DFT results

Compound & Method & Unit cell volume [Å³] & Number of atoms in the cell \\
\hline
rock-salt TaN & DFT (LDA) & 81.85 & 8 \\